DFT results

At the r2SCAN meta-GGA level, Sc3ReO (Pm-3m, no. 221) shows a net magnetic moment of 0.00 μB/formula unit. According to HSEsol, LiGdHg16Be2Se20 (P-4) has a net magnetic moment of 7.00 μB/formula unit. At the r2SCAN meta-GGA level, Pb2Y2O7 (Fd-3m, no. 227) shows a total magnetic moment of 0.00 μB/formula unit. At the r2SCAN meta-GGA level, CaMgMn2Bi4 (Pmm2, no. 25) shows a magnetic moment of 0.00 μB/formula unit. According to r2SCAN meta-GGA, Na2UO4 (Pbam, no. 55) has a total spin moment per formula unit of 0.00 μB. At the r2SCAN+rVV10 level, Bi2SO5 (Cc) shows a total magnetic moment of 0.00 μB per formula unit. At the r2SCAN meta-GGA level, LiZn2SnO4 (I-42m) shows a net magnetic moment of 0.00 μB per formula unit. At the r2SCAN meta-GGA level, HfMnP (Pnma, no. 62) shows a magnetic moment of 2.1 μB per formula unit. According to vdW-DF2, MnPd10 (C2/m) has a total magnetic moment per formula unit of 5.35 μB. According to r2SCAN+U, BeCo(SeO3)2 (C2, no. 5) has a magnetic moment of 0.00 μB per formula unit. According to r2SCAN meta-GGA, La3ThN4 (Pm-3m) has a total spin moment per formula unit of 0.00 μB. According to r2SCAN meta-GGA, Rb2Co3S4 (Ibam) has a total spin moment per formula unit of 0.00 μB. According to r2SCAN meta-GGA, Mo2Al3 (P-3m1, no. 164) has a total spin moment of 0.00 μB per formula unit. According to HSE06 hybrid DFT, Ba3SnO (Imma, no. 74) has a magnetic moment of 0.00 μB per formula unit. At the r2SCAN meta-GGA level, SrTh2N2F4 (I4/mmm, no. 139) shows a magnetic moment per formula unit of 0.00 μB. According to r2SCAN+rVV10, InBr (Cmcm, no. 63) has a magnetic moment of 0.00 μB/formula unit. According to GGA-PBEsol, VCo3Al2 (P4/mmm, no. 123) (remark: other calculations of this phase find no net moment) has a magnetic moment of 2.13 μB per formula unit. According to r2SCAN+rVV10, MgAl2Te2S2 (R-3m, no. 166) has a net magnetic moment of 0.00 μB per formula unit. According to r2SCAN meta-GGA, PaCo2Ga (Fm-3m) has a net moment of 2.05 μB/formula unit. According to r2SCAN+U+rVV10, Cs2BaMnBr6 (Fm-3m) has a net moment of 0.00 μB/formula unit. At the GGA-PBE level, BaRh2B2 (I4/mmm, no. 139) shows a net moment of 0.00 μB/formula unit. At the rev-vdW-DF2 level, Sb4O5Br2 (P21/c, no. 14) shows a net moment per formula unit of 0.00 μB. According to r2SCAN meta-GGA, Cs5KAsI3 (P21, no. 4) has a total spin moment of 0.00 μB/formula unit. At the HSE06 hybrid DFT level, Ni4Cu5Ru3 (P3m1, no. 156) (remark: another spin order may be lower) shows a total magnetic moment per formula unit of 7.92 μB. According to r2SCAN meta-GGA, Li2Fe5S8 (P2, no. 3) has a net magnetic moment of 0.00 μB per formula unit. According to DFT-LDA, FeNi (R-3m, no. 166) has a magnetic moment per formula unit of 3.08 μB. At the r2SCAN meta-GGA level, Cu3VO4 (P-43n, no. 218) shows a magnetic moment of 0.00 μB per formula unit. According to r2SCAN+U+rVV10, KFeH4P4O14 (P-1, no. 2) has a net moment per formula unit of 0.00 μB. According to r2SCAN meta-GGA, Mo2Mn2ZnAl2B2 (Cmmm, no. 65) has a magnetic moment per formula unit of 0.00 μB. According to r2SCAN meta-GGA, BaAl2I8 (P-4n2, no. 118) has a net moment per formula unit of 0.00 μB. At the r2SCAN+rVV10 level, Y8PtAs3Te4 (R-3m) shows a magnetic moment of 1.56 μB per formula unit. According to r2SCAN meta-GGA, YMn2AlC (Cmcm, no. 63) has a total magnetic moment of 0.00 μB per formula unit.